Calculated properties

Formula; Space group; Functional; Remark; net magnetisation per formula unit [Bohr magnetons]
KInMo2O8; R-3, No. 148; r²SCAN; -; 0.00
Tm2Pd2In; P4/mbm, No. 127; GGA-PBEsol; other calculations of this phase find no net moment; 2.69